First-principles data

At the PBE+U level, TlCrSe2O8 in C2/m, #12 shows a volume of the unit cell (24 atoms) of 394.6 Å³ and a volume per atom of 16.44 Å³.
According to r2SCAN meta-GGA, Y2Mg2O5 in Pnnm, #58 has a unit cell volume of 236.0 Å³ and a number of formula units Z of 2.
At the HSE06 hybrid DFT level, CaTiN2 in I41/amd, #141 shows a cell volume of 185.4 Å³, a number of atoms in the cell of 16 and a volume per atom of 11.59 Å³.
According to DFT (PBE), KCr3S5 in C2/m, #12 has a conventional cell volume of 686.9 Å³ and a number of atoms in the cell of 36.
At the DFT (PBEsol) level, CaAl2SnO6 in R-3, #148 shows a unit cell volume (hexagonal axes, 30 atoms) of 372.4 Å³.
According to SevenNet-0 (machine-learned potential), Y3BiO7 in Cmcm, #63 has a volume of the unit cell of 630.6 Å³, a number of formula units Z of 4 and a volume per atom of 14.33 Å³.
According to r2SCAN meta-GGA, Hf3PbB4 in P-6m2 has a volume of the conventional unit cell (Z = 1) of 104.3 Å³.
At the r²SCAN+U level, NiWO4 in P2/c shows a unit-cell volume (12 atoms) of 128.6 Å³ and a volume per atom of 10.72 Å³.
According to HSE06 hybrid DFT, Y2PdTe in R-3m, #166 has a unit-cell volume (hexagonal axes, Z = 3) of 324.6 Å³.
According to r2SCAN meta-GGA, Cu2HgGeSe2Te2 in Fmm2 has a unit cell volume of 829.6 Å³ and a number of formula units Z of 4.
At the DFT-LDA level, VMoSe4 in P-6m2 (remark: doubtful) shows a unit cell volume of 112.9 Å³, a number of formula units Z of 1 and a volume per atom of 18.82 Å³.
According to DFT (PBEsol), TaNbC in P3m1, #156 has a unit cell volume (Z = 1) of 41.15 Å³.
According to r2SCAN meta-GGA, Bi3TaO7 in P-1, #2 has a cell volume (22 atoms) of 328.7 Å³.
At the r2SCAN meta-GGA level, NbPtGa2 in P4/mmm, #123 shows a unit cell volume of 62.28 Å³ and a number of atoms in the cell of 4.
According to r2SCAN meta-GGA, PdCl2 in P21/c, #14 has a cell volume of 139.6 Å³, a number of formula units Z of 2 and a volume per atom of 23.26 Å³.
At the BLYP level, Ag5IO6 in R-3c, #167 shows a conventional cell volume (hexagonal axes, 72 atoms) of 1093 Å³.